We ran GGA-PBEsol on NiPt [Pmmn, No. 59] and found that its density is 16.30 g/cm3, its mean NN distance is 2.511 Å, its unit cell dimension a is 2.671 Å, its lattice parameter b is 3.688 Å, its c-axis lattice parameter is 5.251 Å and its average nearest-neighbor distance at the 12-coordinate Ni site is 2.616 Å.